Computed values

| Crystal | Symmetry | Theory | net magnetization [μ_B/atom] |
|---|---|---|---|
| AlBN2 | P-4m2 | HSE06 | 0.0 |